| formula | space group | system | method | electron work function [eV] |
|---|---|---|---|---|
| cubic NiSc(2 1 1) slab | Pm-3m | non-spin-polarized | r²SCAN+rVV10 | 3.38 |
| orthorhombic Co2TiB4(0 0 1) slab | Immm | Co-terminated, with B beneath | DFT (r2SCAN) | 5.06 |
| SrNb8O14 | Pbam | (010) surface, ending in half a plane of O over O | DFT (r2SCAN) | 5.35 |
| tetragonal Ga5Fe(1 1 0) slab | I4/mcm | terminated by 2 Ga, with Ga beneath | DFT (r2SCAN) | 4.50 |
| cubic Al13Mn4Si4(1 1 0) slab | F-43m | Mn2Al5Si2-terminated, with MnAl4 beneath | DFT (r2SCAN) | 4.36 |
| cubic LaO(1 0 0) slab | Fm-3m | - | DFT-PBEsol | 2.13 |
| tetragonal NiRh4(0 0 1) slab | I4/mmm | film thickness 18.2 Å | hybrid DFT (HSE06) | 5.20 |
| tetragonal In7Pd2Sc(1 0 0) slab | I4/mmm | film thickness 4.5 Å | hybrid DFT (HSE06) | 4.22 |
| LaRh2ZnSi | P4/nmm | (101) surface, ending in 2 La over RhZn | DFT (r2SCAN) | 2.24 |
| monoclinic ZnMo2Ti6(0 1 0) slab | C2/m | ZnMo2Ti6-terminated, with ZnMo2Ti6 beneath | DFT (r2SCAN) | 4.06 |
| cubic Ir2Sr(3 1 1) slab | Fd-3m | terminated by half a plane of Ir, with Sr beneath | DFT (r2SCAN) | 3.31 |
| rhombohedral YB(01-18) slab | R-3m | - | r²SCAN+D4 | 2.83 |
| hexagonal Ru3Zr3Ge2Si(11-21) slab | P-62m | terminated by 2 Ge, with 2 Zr beneath | DFT (r2SCAN) | 4.25 |
| cubic antiperovskite CuMn3N(1 1 0) slab | - | MnCuN-terminated, with 2 Mn beneath | DFT (r2SCAN) | 3.93 |
| tetragonal Al3Co4Si(0 0 1) slab | P4/mmm | Co-terminated, with Si beneath | DFT (r2SCAN) | 4.38 |
| orthorhombic Zn5Pd(0 1 0) slab | Amm2 | film thickness 8.4 Å | vdW-DF3-opt1 | 4.58 |
| monoclinic PtCo2(1 1 -2) slab | C2/m | PtCo2-terminated, with PtCo2 beneath | DFT (r2SCAN) | 5.04 |
| orthorhombic Pt2Ge3(4 1 0) slab | Pnma | - | DFT (r2SCAN) | 4.76 |
| TiV4W | C2/m | (31-2) surface | DFT (r2SCAN) | 4.76 |
| cubic ZnAu2Ti(1 1 1) slab | Fm-3m | Zn-terminated, with Au beneath | DFT (r2SCAN) | 4.53 |
| hexagonal VAcGe3(10-10) slab | P63/mmc | - | DFT-PBEsol | 3.74 |
| CoPdGe2 | Pmc21 | (110) surface | DFT (r2SCAN) | 4.65 |
| orthorhombic NiCo2TiSi2(1 0 0) slab | Pmn21 | film thickness 7.2 Å | DFT (LDA) | 4.87 |
| monoclinic PtNiW(1 3 -1) slab | C2/c | non-spin-polarized | DFT (r2SCAN) | 5.13 |
| trigonal Zn4Pd2Pt3(11-20) slab | P-3m1 | film thickness 8.5 Å | DFT (r2SCAN) | 4.88 |
| rhombohedral Mn3VP6O24(10-11) slab | R3 | terminated by half a plane of O, with O and PO beneath | DFT (r2SCAN) | 8.42 |
| tetragonal Ni4ZrAs2(1 1 0) slab | P42/mnm | Zr2As2-terminated, with 2 Ni beneath | DFT (r2SCAN) | 3.82 |
| rhombohedral GeSi6C(11-20) slab | R3m | film thickness 7.4 Å | DFT-PBEsol | 4.94 |
| Hf2Pt2InSb | I-42d | (001) surface, ending in 2 Pt over Hf2InSb | DFT (r2SCAN) | 4.30 |
| rhombohedral NiPd3Co3(11-20) slab | R3m | film thickness 6.5 Å | DFT-PBEsol | 4.63 |
| SrAgAl6 | P4/mmm | (001) surface, ending in half a plane of Sr over Al | DFT (r2SCAN) | 3.07 |
| V8Ru | I4/mmm | (110) surface, 6.3 Å film | MS-PBEl | 4.75 |